Simulation summary

| Crystal | Space group | Functional | Bulk modulus K [GPa] |
|---|---|---|---|
| SnZn₂Sb₂ | I4cm, tetragonal | r2SCAN+rVV10 | 53 |
| C9H9ClN2O2 | P-1 | r2SCAN+rVV10 | 15 |